Computed values

With r²SCAN's bands fitted to HSE06's (with spin-orbit coupling), we obtain for Cu3Au3Ta2Te8 (R3m) (temperature: 900, bands: hse06, doping: 19) a band gap of the bands used, in HSE06 with spin-orbit coupling, negative for an overlap of 1.54 eV.